DFT results

With r²SCAN+U, we obtain for tetragonal rubidium copper palladium fluoride (Rb2CuPdF6) in I4/mmm an average net Bader charge per Rb atom of 0.91 e, an average net Bader charge per Cu atom of 1.41 e, an average net Bader charge per Pd atom of 1.30 e and an average net Bader charge per F atom of -0.76 e.
Calculations on monoclinic Y2Mn2Ge2C in C2/m with r2SCAN meta-GGA yield an average net Bader charge per Y atom of 1.74 e, an average net Bader charge per Mn atom of 0.46 e, an average net Bader charge per Ge atom of -1.28 e and an average net Bader charge per C atom of -1.84 e.